compound, space group, theory, remark, result
intermetallic EuNi9In2, "P4/mbm, tetragonal", PBE+U, -, unit cell volume 335.5 Å³; number of atoms in the cell 24
Y6Sb3TeSe2, "C2/m, monoclinic", MACE-MPA-0 (machine-learned potential), -, unit cell volume 671.7 Å³; number of atoms in the cell 24
Sc4CBi2, I4/mmm, GGA-PBEsol, doubtful: it relaxed to a cell whose proportions differ from the given one's by over 8%, unit cell volume 297.3 Å³; number of formula units Z 2
Ti3Nb2C2N3, Imm2, r2SCAN meta-GGA, -, unit cell volume (20 atoms) 205.6 Å³
magnesium arsenide MgAs2, "C2/m, monoclinic", r2SCAN meta-GGA, -, unit cell volume 250.1 Å³; number of formula units Z 4
strontium lead oxide SrPbO2, "Fdd2, orthorhombic", rev-vdW-DF2, -, unit cell volume 569.3 Å³; number of atoms in the cell 32; volume per atom 17.79 Å³
SrNb2O6, Pbam, r2SCAN meta-GGA, -, unit cell volume 240.7 Å³; number of formula units Z 2; volume per atom 13.37 Å³
nickel germanide Ni5Ge, "Cmmm, orthorhombic", r2SCAN meta-GGA, -, unit cell volume 130.5 Å³; number of formula units Z 2; volume per atom 10.87 Å³
Sr2PuO4, Pbam, r2SCAN meta-GGA, -, unit cell volume (14 atoms) 226.1 Å³
AlN, Fm-3m, PET-OMAD-S+D3(BJ) (machine-learned potential), -, unit cell volume (8 atoms) 64.83 Å³
XeCl2 (xenon dichloride), "I4/mmm, tetragonal", r2SCAN+D4, -, unit cell volume 264.0 Å³; number of atoms in the cell 6; volume per atom 44.00 Å³
zirconium titanium carbide Zr2TiC, "P6_3/mmc, hexagonal", GGA-PBEsol, -, unit cell volume (Z = 2) 135.1 Å³; volume per atom 16.89 Å³